Calculations on In2Al5N6As (R3m, rhombohedral) with PBEsol yield a volume of the unit cell (hexagonal axes, Z = 3) of 554.3 Å³.
With HSE06, we obtain for infinite-layer SrFeO2 a volume of the unit cell (4 atoms) of 55.28 Å³.
Calculations on SrCaHfMnO6 (Pmmm, orthorhombic) with MACE-MPA-0 (machine-learned potential) yield a volume of the unit cell of 126.2 Å³ and a number of formula units Z of 1.
Calculations on zinc blende aluminum arsenide with GFN1-xTB (tight binding) yield a volume of the unit cell of 173.6 Å³ and a number of atoms in the cell of 8.